DFT results

Formula	Space group	Theory	Magnetization M [μB per atom]
TiCaN2	P4/nmm	r2SCAN	0.00
VMn2Tl2Te6	C2/m	r2SCAN+rVV10	0.84